Calculated properties

Rb₃La₂AcTe₆ [C2/m, no. 12] by r2SCAN+rVV10 -> effective mass of holes in the b direction 0.63 m0, hole eff. mass (a direction) 0.63 m0, effective mass of holes along c* 2.6 m0
KGe₂Se₄ [Cm, no. 8] by r2SCAN+rVV10 -> m*h (∥ [101]) 1.6 m0, effective mass of holes in the b direction 3.6 m0, hole effective mass along a direction 6° from [10−1] 9.7 m0
LiBi₂TaS₆ [R3, no. 146] by r2SCAN meta-GGA -> hole effective mass in the ab plane 0.78 m0, c-axis hole effective mass 1.0 m0
NaTlS3 [Cm] by r2SCAN+rVV10 -> hole effective mass at 13° from the normal to the ab plane 1.3 m0, effective mass of holes in the b direction 2.6 m0, mh* (13° from a) 5.7 m0
Ce₃NpO₈ [R-3m, no. 166] by r2SCAN meta-GGA -> hole effective mass in the ab plane 5.9 m0
Mo3O4(PO4)3 [P-1] by r2SCAN+U -> hole eff. mass (a direction) 1.9 m0, hole effective mass mh* at 9° from the b* axis 8.2 m0
Dy2VO5 [P21/c] by r2SCAN+U -> hole effective mass at 2° from the c axis 9.0 m0, effective mass of holes in the b direction 12 m0, hole eff. mass (2° from bc-plane normal) 38 m0
BaAu2GeTe2S2 [C2] by r2SCAN+rVV10 -> hole eff. mass (10° from bc-plane normal) 0.53 m0, effective mass of holes in the b direction 0.92 m0, hole effective mass at 10° from the c axis 2.8 m0
ZnMn₃F₈ [C222, no. 21] by r2SCAN+U -> effective mass of holes in the b direction 24 m0
CeHgBr₆ [P-31m, no. 162] by r2SCAN+rVV10 -> hole effective mass in the ab plane 2.8 m0, c-axis hole effective mass 3.7 m0
FeZrSbO₆ [P312, no. 149] by r2SCAN+U -> hole effective mass in the ab plane 2.7 m0, c-axis hole effective mass 16 m0
Sr2MgGe2O7 [P-421m] by r2SCAN meta-GGA -> hole effective mass in the ab plane 15 m0, c-axis hole effective mass 5.3 m0